DFT results

Calculations on Ac2Hg3O6 (C2/m, no. 12) with r2SCAN shifted to the HSE06 gap yield a photon energy at which the direct absorption coefficient reaches 1 μm⁻¹ of 4.34 eV, a theoretical onset energy in excess of the band gap E_g of 0.57 eV, a photon energy at which the direct absorption coefficient reaches 10 μm⁻¹ of 4.82 eV, an absorption coefficient at 589 nm from direct transitions of 0.00 per μm and a maximum theoretical PV efficiency for a 0.5-micrometer-thick absorber (direct absorption only) of 0.0 %. With r2SCAN+rVV10, we obtain for P63/mmc molybdenum diselenide (0001) on a Pnma germanium selenide (100) substrate a work of separation of 0.39 J/m2, a minimum interfacial distance of 3.45 Å and an interface dipole (ID) of 0.03 eV. Calculations on FNp3O7 (Cmmm, no. 65) with r2SCAN+U yield an average Bader charge of Np of 2.82 e, an average Bader charge of O of -1.10 e and an average Bader charge of F of -0.76 e. Calculations on RbSnSb (R3m) with HSE12s yield a theoretical VBM–CBM gap of 0.67 eV. Calculations on AsCsMn (P4/nmm, no. 129) with r2SCAN+rVV10 yield a separation of the two highest valence bands in the VBM spin channel of 0.00 eV. Calculations on the Sr_Cs defect in Cs3H5Zn (I4/mcm, no. 140) (site 8h at 0.18 0.68 0) with hybrid DFT (HSE06) yield a (+1/0) donor level above the valence band of 3.61 eV, a (+1/0) donor level below the conduction band of 0.10 eV, a (0/-1) acceptor level above the valence band of 3.64 eV and a (0/-1) acceptor level below the conduction band of 0.06 eV. With DFT (r2SCAN), we obtain for the neutral W_Mo defect (site 1 of 4) in Mo5W3 (P4mm, no. 99) (32-atom cell) a density of states within about 0.4 eV of the Fermi energy of 0.540 states/eV per atom. With r2SCAN+rVV10 shifted to the HSE06 gap, we obtain for Ba2InMnS5 (Cmc21, no. 36) a refractive index extrapolated to infinite wavelength of 2.73, an electronic contribution to the dielectric constant of 7.46, a n(589 nm) of 2.34, an optical birefringence (λ → ∞) of 0.266, a birefringence at 589 nm of 0.661 and a photon energy at which the direct absorption coefficient reaches 1 μm⁻¹ of 1.10 eV. With r2SCAN with HSE06 band edges, we obtain for the P_S defect in sodium lutetium sulfide (R-3m, no. 166) (in the growth that favours it most) (remark: further charges may be stable) a defect formation enthalpy with the Fermi energy at midgap of 1.15 eV. Calculations on F vacancy in Sr5CaAl2O8F2 (Fmm2) with DD-RSH-CAM yield a (+1/0) donor level above the valence band of 4.74 eV, a (+1/0) donor level below the conduction band of 3.06 eV, a (0/-1) acceptor level above the valence band of 5.99 eV and a (0/-1) acceptor level below the conduction band of 1.81 eV. Calculations on B3FeNi2 (Cmcm, no. 63) with DFT (r2SCAN) yield a maximum local magnetic moment of 1.61 Bohr magnetons, a magnetisation μ_0M of 0.00 T, a magnitude of the spin polarization at the Fermi level of 0.00 % and an energy of the lowest non-ferromagnetic order relative to the ferromagnetic state of -39 meV per magnetic atom. With DFT (r2SCAN), we obtain for BaPdSi (P213, no. 198) an average energy of a set of vacancies of 2.02 eV. With DFT (r2SCAN), we obtain for a (01-18)-oriented N2Ti2Zr surface (R-3m, no. 166) a vacuum work function of 2.89 eV. Calculations on Sc5Ir2 (C2/c) with DFT (r2SCAN) yield an optical absorption per unit volume of a small spherical particle in water between 400 and 700 nm of 16 μm²/μm³ and an optical absorption per unit volume of a small spherical particle in water between 700 and 1350 nm of 6.6 μm²/μm³. With DFT (r2SCAN), we obtain for Co3Fe5 (P2/m, no. 10) a bulk resistivity times mean free path along the axis where the product is largest of 10.7 ×10⁻¹⁶ Ω m² and a current spin polarisation P of 74 %. With DFT (r2SCAN), we obtain for InIr2RhY3Zn2 (Amm2, no. 38) a colour parameter L* of 79, a CIE a* of -1, a CIELAB b* of 2 and a colour coordinate C* (CIELAB) of 2.